Simulation summary

With DFT-PBEsol, we obtain for AgPd3O4 (Pm-3n, no. 223) a conventional cell volume of 185.6 Å³ and a number of formula units Z of 2.

Calculations on Ca4Te3O (Pm-3m, no. 221) with DFT-PBEsol yield a cell volume V (Z = 1) of 223.4 Å³ and a volume per atom of 27.92 Å³.

Calculations on RbInSbH (P3m1, no. 156) with r2SCAN+D3(BJ) yield a conventional cell volume of 116.3 Å³ and a number of atoms in the cell of 4.

With BEEF-vdW, we obtain for Ag4Hg (Immm, no. 71) a unit cell volume (Z = 2) of 196.6 Å³.

Calculations on Bi2ScAlO6 (R3, no. 146) with DFT-r2SCAN yield a unit cell volume (hexagonal axes) of 372.7 Å³, a number of formula units Z of 3 and a volume per atom of 12.42 Å³.

Calculations on CeOSe (F-43m) with SevenNet-0 (machine-learned potential) yield a volume of the unit cell of 247.2 Å³, a number of formula units Z of 4 and a volume per atom of 20.60 Å³.

With DFT-r2SCAN, we obtain for HfTaSi2 (P4/mmm, no. 123) a cell volume (4 atoms) of 71.44 Å³.

With r2SCAN+rVV10, we obtain for In2SbAs (Pna2_1, no. 33) a cell volume V of 1022 Å³ and a number of atoms in the cell of 32.